At the DFT-r2SCAN level, insoluble anhydrite (calcium sulfate) (temperature: 600 K) shows an isotopically pure lattice thermal conductivity of 2.7 W/(m K) and an isochoric heat capacity of 2.80 MJ/(m³ K).